Calculated properties

CuFeO2 in R-3m was studied in r2SCAN+U, where its ρ_calc equals 5.48 g/cc and its E_hull (compound itself excluded from the hull) equals 8 meV/atom. In experiments on CuFeO2 (delafossite, R-3m), the density is 5.41 g/cm³ (natural mineral).

YCoSi2 in Cmcm was studied in r2SCAN, where its ρ_calc equals 5.26 g/cc, its E_hull (compound itself excluded from the hull) equals -6 meV/atom, its atomization energy per atom equals 5.29 eV/atom and its density of states at the Fermi level equals 0.44 per eV per atom.

Within r2SCAN, TaCoPd6 in P-6m2 is found to have a ρ_calc of 12.38 g/cc, an average nearest-neighbor distance of 2.727 Å, a unit cell dimension a of 5.525 Å, a c-axis lattice parameter of 4.458 Å and a mean Co-site bond distance (CN = 12) of 2.744 Å.

Within r2SCAN, indium monoxide in I4/mmm is found to have a ρ_calc of 5.97 g/cc, an E_hull (compound itself excluded from the hull) of -5 meV/atom and an atomization energy per atom of 4.17 eV/atom.

Within r2SCAN, CuSc16Ti14N28 in P2/m is found to have a ρ_calc of 4.82 g/cc, an atomization energy per atom of 6.50 eV/atom and a density of states at the Fermi level of 0.203 per eV per atom.

Within r2SCAN, Sn2Si in P-1 is found to have a ρ_calc of 4.87 g/cc, an E_hull (compound itself excluded from the hull) of 70 meV/atom, an atomization energy per atom of 3.66 eV/atom and a density of states at the Fermi level of 0.02 per eV per atom.

RbK5Si6B18 in P3m1 was studied in r2SCAN, where its ρ_calc equals 2.73 g/cc, its E_hull (compound itself excluded from the hull) equals 32 meV/atom and its atomization energy per atom equals 4.90 eV/atom.

Within r2SCAN, LiScAuIn in F-43m is found to have a ρ_calc of 8.389 g/cc, an average nearest-neighbor distance of 2.859 Å, a unit cell dimension a of 6.604 Å and a mean In-site bond distance (CN = 8) of 2.859 Å.

Within r2SCAN, Nd2Co3Ge5 in Ibam is found to have a ρ_calc of 8.14 g/cc.

YZr4N4 in I4/m was studied in r2SCAN, where its ρ_calc equals 6.71 g/cc, its E_hull (compound itself excluded from the hull) equals 36 meV/atom, its atomization energy per atom equals 6.84 eV/atom and its density of states at the Fermi level equals 0.34 per eV per atom.

Within r2SCAN, ScTaCo2Bi2 in I-42d is found to have a ρ_calc of 11.16 g/cc, an E_hull (compound itself excluded from the hull) of 125 meV/atom and an atomization energy per atom of 4.56 eV/atom.

Within r2SCAN+rVV10, Cd9O2S7 in P-4m2 is found to have a ρ_calc of 5.18 g/cc, an E_hull (compound itself excluded from the hull) of 39 meV/atom and an atomization energy per atom of 3.04 eV/atom.

Within r2SCAN, amorphous Fe77B15W8 (remark: a learned potential made the glass) is found to have a density d of 8.76 g/cc.

Within r2SCAN, Hg3Zn3Se4S2 in I-42d is found to have a ρ_calc of 6.60 g/cc, an E_hull (compound itself excluded from the hull) of 44 meV/atom and an atomization energy per atom of 2.37 eV/atom.

Within r2SCAN, LaFe2Al3 in Cmcm is found to have a ρ_calc of 5.10 g/cc.

BaNb2O3(PO4)2 in R-3m was studied in r2SCAN, where its ρ_calc equals 3.95 g/cc, its E_hull (compound itself excluded from the hull) equals 4 meV/atom and its atomization energy per atom equals 6.16 eV/atom.